DFT results

Task: estimate the DFT (r2SCAN) result for ScCdIn2 [P4/mmm, no. 123].
Answer: net magnetic moment μ 0.00 μB/atom

Q: What does r2SCAN+U give for TiVO3 [R3c]?
A: The net magnetic moment μ is 0.00 μB/atom.